DFT results

Within DFT (r2SCAN), Na<sub>3</sub>PN<sub>2</sub>O<sub>6</sub> in No. 44 is found to have a cell volume of 331.4 Å³ and a number of formula units Z of 2. YCrO3 in Pnma was studied in PBE+U, where its cell volume V (20 atoms) equals 224.6 Å³. Na<sub>3</sub>SbTe<sub>3</sub> in No. 198 was studied in r²SCAN+rVV10, where its unit cell volume equals 866.3 Å³, its number of atoms in the cell equals 28 and its volume per atom equals 30.94 Å³. UCdO4 in R-3m was studied in optB88-vdW, where its unit-cell volume (hexagonal axes, Z = 3) equals 231.6 Å³.